First-principles data

r2SCAN gives the (10-3) facet of Sr3B6O11F2 (P21, monoclinic) a surface energy of 0.8 J/m². r2SCAN predicts that the (100) facet of NbSc3C3 (Pm-3m, cubic) has a surface energy of 1.4 J/m². r2SCAN predicts that the (11-20) facet of B6TeO12 (P6, hexagonal) has a surface energy of 0.3 J/m². r2SCAN predicts that the (551) facet of oxide argyrodite Li6O5PBr has a surface energy of 0.7 J/m².